Crystal & Space group & Theory & Volume of the unit cell (8 atoms) [Å³] \\
\hline
tetragonal CdCN$_{2}$ (cadmium carbodiimide) & #119 & LAK & 137.5 \\